Task: estimate the r2SCAN result for AlGa3P3Sb [No. 6].
Answer: formation energy per atom -0.4 eV atom⁻¹

Task: estimate the MACE-MPA-0 (machine-learned potential) result for Fe5Ge7 [No. 107].
Answer: formation energy per atom 0.0 eV atom⁻¹